## CsLa4Zn2GeAsO5 [P2_1/m]
r2SCAN results
net magnetic moment: 0.00 μB per formula unit